Within HSE06, Ge28Si17Sb8Te17.9S29.1 glass (at.%) (remark: a learned potential made the glass) is found to have a computed Eg excluding tail states of 1.779 eV.

Ge9As8Se83 glass (at.%) was studied in HSE06 (remark: a learned potential made the glass), where its computed Eg excluding tail states equals 2.282 eV.

Ge28Si15Te22.8Se34.2 glass (at.%) was studied in HSE06 (remark: a learned potential made the glass), where its computed Eg excluding tail states equals 1.826 eV.

Ga5Ge15Si12Te68 glass (at.%) was studied in r2SCAN+D3 (remark: a learned potential made the glass), where its computed Eg excluding tail states equals 0.988 eV.